Simulation summary

Within r²SCAN, K3NaV2O7 in C2/m is found to have a pressure derivative of the band gap of 14.7 meV/GPa, a calculated bandgap volume deformation potential α_V of -0.55 eV, a calculated volume deformation potential of the minimum direct band gap of -0.54 eV and a modulus of hydrostatic compression of 37.4 GPa.

CmCl3 in P6_3/m was studied in r²SCAN, where its pressure derivative of the band gap equals 60.9 meV/GPa, its calculated bandgap volume deformation potential α_V equals -2.27 eV, its relative change in magnetic moment per unit volumetric strain, (dM/M)/(dV/V) equals 0.01 and its modulus of hydrostatic compression equals 37.3 GPa.